First-principles data

DFT (r2SCAN) gives Ti₄TaC₄ (space group I4/m) a second-order elastic constant C16 of 15.4 GPa. DD-RSH-CAM predicts that interstitial sulfur (Sᵢ) in zirconium(IV) sulfide (space group P6₃mc) has a (0/+2) defect level above the top of the valence band of 0.72 eV, a (0/+2) defect level below the bottom of the conduction band of 1.26 eV, a (-2/0) defect level above the top of the valence band of 1.86 eV and a (-2/0) defect level below the bottom of the conduction band of 0.12 eV. r2SCAN shifted to the HSE06 gap predicts that Na₂CuAsS₄ (space group I-4) has a calculated energy difference ΔE (absorption onset minus band gap) of 0.05 eV, a photon energy hν at the 10 per micron onset of direct absorption of 2.55 eV, an absorption coefficient at 589 nm from direct transitions of 0.00 per μm and a maximum theoretical PV efficiency for a 0.5-micrometer-thick absorber (direct absorption only) of 13.7 %. hybrid DFT (HSE06) predicts that NaMoSiO5 (space group C2/c) has a calculated Eg of 0.8 eV. DFT (r2SCAN) gives BaMgGa2 (space group P21/m) a ρλ product along the least favorable axis of 116 ×10⁻¹⁶ Ω m². DFT (r2SCAN) predicts that Cu₆PaO₈Cl (space group Fm-3m) has a size of the spin moment per copper atom with spin-orbit interaction included of 0.58 Bohr magnetons. DFT (r2SCAN) gives BaLa2ZnO5 (space group I4/mcm) a mean force-constant self-term for Ba of 86 N/m, a mean force-constant self-term for La of 197 N/m, a mean force-constant self-term for Zn of 195 N/m and a mean force-constant self-term for O of 123 N/m. r2SCAN+rVV10 gives a film of rhenium(0001) on magnesium dititanate (001) (remark: this method failed a lab check: work of separation) a work per unit area to separate the interface into two free surfaces of 1.84 J/m2. r2SCAN+U shifted to the HSE06 gap predicts that Cu6CrO8 (space group Pm-3) has an absorption coefficient at 589 nm from direct transitions of 0.00 per μm and a maximum theoretical PV efficiency for a 0.5-micrometer-thick absorber (direct absorption only) of 12.1 %. DFT (r2SCAN) gives B and Mn on each other's sites in MnB (space group Cmcm) (charge: 0) (remark: ends as another defect, in which an exchanged atom lies far from the site that it was given) an antisite pair formation energy (nearby sites) of 6.16 eV. HSEsol predicts that a (010)-oriented AcHO₂ surface (space group P2₁/m) (t_film = 12.2 Å) has a CBM depth below vacuum of 1.0 eV. DFT (r2SCAN) predicts that CuV₃O₈ (space group Cm) (remark: has imaginary modes; without LO-TO splitting) has an ω_max(Γ) of 990 cm⁻¹. r2SCAN+rVV10 predicts that a film of copper(111) on osmium(0001) has a work per unit area to separate the interface into two free surfaces of 4.21 J/m2, a shortest film–substrate distance of 2.50 Å and a work function difference (Cu minus Os) of -0.348 eV. DFT (r2SCAN) gives ScZrCu10 (space group Pmmm) an absorption cross section per unit volume of a small sphere in water from 400 to 700 nm of 20 μm²/μm³ and an absorption cross section per unit volume of a small sphere in water from 700 to 1350 nm of 4.3 μm²/μm³. DFT (r2SCAN) predicts that CeAu₂Al₂ (space group P4/nmm) has a lattice vibrational free energy at 50 K of 28 meV/atom, a lattice vibrational free energy at 100 K of 22 meV/atom, a lattice vibrational free energy at 200 K of -2 meV/atom, a lattice vibrational free energy at 298 K of -36 meV/atom, a lattice vibrational free energy at 600 K of -185 meV/atom and a lattice vibrational free energy at 1000 K of -442 meV/atom. DFT-PBEsol gives Au4PdIn (space group C2/m) (remark: without LO-TO splitting) an ω_max(Γ) of 166 cm⁻¹. r2SCAN+SOC gives the (110) surface of Ti2MoAu (space group P4/mmm) (4.5 Å film) a γ_surf of 2.0 J/m2. DFT (r2SCAN) predicts that Sr5Si3 (space group I4/mcm) has a g(EF) of 0.30 per eV per atom. DFT (r2SCAN) predicts that In₂Au₄AsBi (space group Fmmm) (keeping the In₂Au₄SbBi lattice) has a lowest ω_opt(Γ) (< 0 if imaginary) of 20.29 cm⁻¹. In the lab, YPt (phase not stated) shows a formation enthalpy of -208 kJ/mol (298 K, high temperature calorimetry). the RPA on formation and cohesion (on r2SCAN's orbitals) predicts that YPt (space group Pm-3m) has a cohesive energy in the random-phase approximation of 6.16 eV atom⁻¹ and a formation energy from exact exchange plus RPA correlation (EXX+RPA) of -1.23 eV atom⁻¹. DFT-PBEsol predicts that Hf₂Ta₂C₂AsP (space group P-6m2) has a mean atomic volume of 14 Å³ per atom. DFT (r2SCAN) gives Mg(BH4)2 (space group F222) a zz component of the B electric-field-gradient tensor in its principal axis system of 0.26 ×10²¹ V/m², a B-site field-gradient asymmetry parameter of 0.47, a size of the B NMR quadrupolar coupling CQ of 0.251 MHz and a highest zero-field quadrupole resonance frequency of the B nuclei of 0.130 MHz. DFT (r2SCAN) predicts that SrCa₃(CO₃)₄ (space group R32) has an ordinary index of refraction no (E ⊥ c) of 1.659 and a n (E ∥ c) of 1.494. PBEsol+DMFT predicts that CrP₂Se₆ (space group R3) has a largest screened d-shell local moment in the paramagnetic phase of 2.935 Bohr magnetons and a maximum short-time (τ = 0) d-shell moment of 3.243 Bohr magnetons.